ordered NbSe₁.₅S₀.₅ (P3m1) by optB86b-vdW -> theoretical density 6.03 g/cm3, electronic density of states at the Fermi level N(EF) 0.96 per eV per atom
Ba3 Pd2 (R3m) by DFT-r2SCAN -> magnetic moment per atom 0.0 μ_B/atom
In1 Lu1 O8 Ta2 (P2), under biaxial strain of +1.5% in the (001) plane by PET-OMat-S+D3(BJ) (machine-learned potential) -> average volume per atom 13 A^3/atom
Be1 Sc2 Si2 (P4/mbm) by DFT-PBE -> magnetic moment per atom 0.0 μ_B/atom
CrB-type CaSi by DFT (LDA) -> density of states N(E) averaged over approximately EF ± 0.2 eV 0.466 states/eV per atom, mean Fermi velocity ⟨vF⟩ 3.693 10⁵ m/s
Cu1 P1 Zr4 (P4/mcc) by DFT-r2SCAN -> average volume per atom 19 A^3/atom
Nb3 Ru1 (P4/mmm) by DFT-r2SCAN -> average volume per atom 17 A^3/atom
Mg2 Rh1 (I4/mmm) by DFT-PBE -> theoretical density 4.84 g/cm3, E_coh 3.31 eV/atom, electronic density of states at the Fermi level N(EF) 0.33 per eV per atom
NiAgAl (I4mm), on the lattice of NiCuAl by DFT-PBEsol -> mean nearest-neighbour (NN) spacing 2.414 Å, average Ag-site bond length (14 nearest neighbors) 2.667 Å
NaTl-type LiCd by DFT-r2SCAN -> average volume per atom 19 A^3/atom
Cu2 Ge1 Mg1 Se4 (Pc) by r²SCAN+rVV10 -> E_form -0.6 eV/atom
ordered In₀.₅Al₀.₅P₀.₅As₀.₅ (Pmm2), (001) in-plane biaxial strain of -1.5%, no out-of-plane cell relaxation by r²SCAN+D4 -> hole effective mass mh* harmonically averaged over directions 0.240 m0, strain energy 5.901 meV per atom, ⟨σ∥⟩ (tension positive) -2.693 GPa
Ge1 S4 Sb2, atomically thin sheet, bilayer, 180° twist, S on top of Sb by DFT (LDA) -> density of states N(E) averaged over approximately EF ± 0.2 eV 0.104 states/eV per atom, interlayer binding energy of the bilayer 0.290 J/m^2
Cd1 Te3 Tl4 (I4/mcm) by r²SCAN+rVV10 -> magnetic moment per atom 0.0 μ_B/atom
RuSi (P213), on the lattice of CoSi by DFT-PBEsol (remark: without LO-TO splitting) -> highest Γ-point phonon frequency 579 1/cm
O1 S1 Zn2 (P4̄m2) by PET-OMAD-S (machine-learned potential) -> Debye temperature derived from elastic moduli 364.7 K
As2 Fe1 (Pnnm) by DFT (LDA) (remark: doubtful: the gap is so narrow that the bands may be inverted) -> electron band mass 1.46 m0
Au1 Ga2 (Fm3̄m) by MACE-MPA-0 (machine-learned potential) -> longitudinal wave velocity of the polycrystalline aggregate 3.022 km/s, polycrystalline transverse sound velocity 1.212 km/s, Debye temperature derived from elastic moduli 150.8 K; vs experiment: Debye temperature 140 K (from 197Au recoil-free fraction, Mössbauer recoil-free fraction)
RbLiSnO2 (C2/m) by vdW-DF-cx -> E_form -1.6 eV/atom
I2 P4 S3 (R3m) by r²SCAN+D4 -> E_form -0.1 eV/atom
O5 Sb4 (Imm2) by r²SCAN with independent particles and HSE06's gap, at 589 nm -> optical birefringence at λ = 589 nm (provided ħω is below the direct bandgap) 0.008, refractive index at 589 nm (for photon energies below the direct gap) 2.29
defect chalcopyrite HgGa2S4 (I-4) by DD-RSH-CAM with spin-orbit coupling -> offset of the lowest direct gap above the band gap calculated with DD-RSH-CAM 0.00 eV
Cl2 Zn1 (I4̄2d) by r²SCAN+rVV10 -> ε(0) 5
Al1 In2 Sb3 (P3m1) by DFT-PBE -> theoretical density 5.015 g/cm3, mean nearest-neighbour (NN) spacing 2.781 Å, a-axis length 4.593 Å, lattice parameter c 11.27 Å, average distance between Al and its 4 nearest neighbours 2.754 Å